DFT results

| Crystal | Space group | Functional | Remark | Enthalpy of formation [eV atom⁻¹] |
|---|---|---|---|---|
| KNaAu2Te2 | Amm2 | DFT (LDA) | doubtful: it includes the strain energy of another functional's geometry | -0.4 |
| Mg2CrO3(OH)2 | Pbcm | r2SCAN+rVV10 | - | -2.1 |
| C12H10CdN2O4 | I4122 | r2SCAN+rVV10 | - | -0.3 |
| ScZrNiRu | Pmmm | DFT-r2SCAN | - | -0.5 |
| ScMnCuSi2 | I-4m2 | DFT-r2SCAN | - | -0.5 |
| WTa2Al | P42/mmc | DFT (LDA) | doubtful: it includes the strain energy of another functional's geometry | -0.1 |
| KSrSb | F-43m | DFT-PBEsol | - | -0.7 |
| KRb4CuO2Se | P4/mmm | MACE-MPA-0 (machine-learned potential) | - | -1.1 |